## N3Ta4V2 (C2/m)
r2SCAN results
unit cell volume: 222.4 Å³
number of formula units Z: 2

## VMn (Pm-3m)
CHGNet 0.3.0 (machine-learned potential) results
unit cell volume: 23.85 Å³
number of atoms in the cell: 2

## Pt3Sc2Zr (Immm)
PET-OMat-S (machine-learned potential) results
unit cell volume (Z = 2): 229.2 Å³

## Zr3WIn2C2 (P3m1)
PET-MAD-S 1.6 (machine-learned potential) results
unit cell volume (8 atoms): 138.3 Å³
volume per atom: 17.28 Å³

## C10H10AgBF4N4S (P21212)
r2SCAN+rVV10 results
unit cell volume: 636.7 Å³
number of formula units Z: 2

## Ag6SnZn (Amm2)
r2SCAN results
unit cell volume: 282.9 Å³
number of formula units Z: 2

## MoV2Zn (Cmmm)
r2SCAN results
unit cell volume: 114.4 Å³
number of formula units Z: 2

## BaGe6Pd2Sr (Amm2)
HSE06 results
unit cell volume: 423.0 Å³
number of atoms in the cell: 20

## Zr2NbN3 (P-6)
LAK results
unit cell volume: 77.18 Å³
number of formula units Z: 1

## AlSr2Zn3 (P-6m2)
PBEsol results
unit cell volume: 147.7 Å³
number of formula units Z: 1

## ClNaO6Ra2 (Fm-3m)
PBEsol results
unit cell volume: 545.4 Å³
number of atoms in the cell: 40
volume per atom: 13.64 Å³

## CGe5Si4Zr2 (P3m1)
PBEsol results
unit cell volume (12 atoms): 231.8 Å³

## C4HfNbTi2 (Pmm2)
SOGGA11 results
unit cell volume (Z = 1): 89.85 Å³

## AlCuRu2 (Pmm2)
MACE-MPA-0 (machine-learned potential) results
unit cell volume: 54.29 Å³
number of atoms in the cell: 4

## AuZn2Zr (Fm-3m)
vdW-DF-cx results
unit cell volume (Z = 4): 257.1 Å³

## Ge5Sb8Si (Pm)
PET-OMat-S (machine-learned potential) results
unit cell volume: 474.2 Å³
number of formula units Z: 1

## FeGeMn2 (F-43m)
r2SCAN results
unit cell volume: 206.1 Å³
number of formula units Z: 4

## Be3Hg2Se3Te2 (Cm)
HSE06 results
unit cell volume: 468.1 Å³
number of atoms in the cell: 20

## Br4Cl2Rb2Sn (C2/m)
PET-MAD-S 1.6+D3(BJ) (machine-learned potential) results
unit cell volume: 567.3 Å³
number of atoms in the cell: 18
volume per atom: 31.52 Å³

## Al3As3Ga2P2 (Imm2)
PBE results
unit cell volume (20 atoms): 449.3 Å³
volume per atom: 22.47 Å³

## F5TeTl (P1)
r2SCAN results
unit cell volume (7 atoms): 130.5 Å³

## AlIrMn2 (F-43m)
r2SCAN results
unit cell volume: 221.6 Å³
number of formula units Z: 4

## Fe3NiSb12 (R-3)
PBE results
unit cell volume (hexagonal axes, 48 atoms): 1153 Å³
volume per atom: 24.03 Å³

## VNi (P4/mmm)
MS2 results
unit cell volume (2 atoms): 22.98 Å³

## Al4As2PSb (Pmm2)
PBE+D4 results
unit cell volume: 188.5 Å³
number of formula units Z: 1

## SSeTe2W2 (Cm)
rVV10 results
remark: doubtful: it relaxed to a cell whose proportions differ from the given one's by over 8%
unit cell volume: 557.3 Å³
number of formula units Z: 4
volume per atom: 23.22 Å³

## CdHgO2 (P4/mmm)
PBEsol results
unit cell volume: 54.14 Å³
number of atoms in the cell: 4
volume per atom: 13.54 Å³

## MgZn7S8 (I-42m)
PET-OMat-S+D3(BJ) (machine-learned potential) results
unit cell volume (32 atoms): 633.5 Å³

## CO2 (Pa-3)
HSE06+D3 results
remark: doubtful: two programs disagree under rVV10
unit cell volume: 181.6 Å³
number of atoms in the cell: 12

## Ge3N8Si3 (Pm)
PET-OMat-S (machine-learned potential) results
unit cell volume (14 atoms): 162.8 Å³

## Cu2ZnCl4 (P-42m)
LDA results
unit cell volume (7 atoms): 137.2 Å³

## Hf2Si4C3Ge3 (P3m1)
PBEsol results
unit cell volume: 207.5 Å³
number of formula units Z: 1